First-principles data

crystal	symmetry	method	reflectivity at 450 nm [%]	reflectivity at 550 nm [%]	reflectivity at 633 nm [%]	reflectivity at 650 nm [%]
Ti7Co3	P63mc, #186	r2SCAN meta-GGA	56	56	60	60